When Rb$_3$Na$_3$MgBr$_8$ (R$\bar{3}$m) is calculated with r2SCAN+rVV10, the energy above hull is 42 meV/atom, the cohesive energy is 3.13 eV/atom and the density is 3.32 g/cm³.
When V$_5$MoRh$_2$ (Amm2) is calculated with r²SCAN, the mean Bader charge (V) is 0.71 e, the mean Bader charge (Mo) is -0.63 e and the mean Bader charge (Rh) is -1.46 e.
When SrPbTe$_2$ (R$\bar{3}$m) is calculated with GGA-PBEsol, the energy of formation is -1.03 eV per atom.
We ran r²SCAN on Mg$_3$PtIn$_3$Ge$_2$ (P$\bar{6}$2m) and found that its permittivity at 633 nm (ε1) is 0.47 and its permittivity at 633 nm (ε2) is 36.